DFT results

- Mn2SnS4 (P2/m): r2SCAN volume 20.4 Å³ per atom
- monoclinic HfS<sub>3</sub> (No. 11): LDA lowest optical phonon at the zone centre (negative if imaginary) 74.54 cm⁻¹
- hexagonal YF<sub>3</sub> (No. 176), interstitial Y (Y<sub>i</sub>): DD-RSH-CAM transition level above valence band (+3/+2) 10.64 eV, transition level below conduction band (+3/+2) 3.65 eV, transition level above valence band (+2/0) 11.03 eV, transition level below conduction band (+2/0) 3.25 eV, transition level above valence band (-2/-3) 12.33 eV, transition level below conduction band (-2/-3) 1.96 eV
- hcp Rh (P63/mmc): r2SCAN permittivity at 633 nm (ε1) -30, permittivity at 633 nm (ε2) 39
- α-ZrI<sub>2</sub>, H in an interstitial position (H<sub>i</sub>), in the growth that favours it most: r2SCAN+rVV10 with HSE06 band edges formation energy with Fermi level at valence band top (charge 0) 0.56 eV
- Pu2NaRb3O9 (P-3m1): r2SCAN+U energy above hull 71 meV/atom, density 6.29 g/cm³
- orthorhombic ordered SnTe<sub>0.75</sub>Se<sub>0.25</sub> (No. 65): r2SCAN+rVV10 colour CIELAB (L*) 88, colour CIELAB (a*) 1, colour CIELAB (b*) 2, colour CIELAB (C*) 2
- LaSc<sub>0.5</sub>In<sub>0.5</sub>O<sub>3</sub>/BaSnO<sub>3</sub> heterojunction on BaSnO<sub>3</sub>(001): a dielectric-dependent hybrid with spin–orbit coupling (remark: this method failed a lab check: barrier for electrons) electron barrier from the first layer into the second -3.754 eV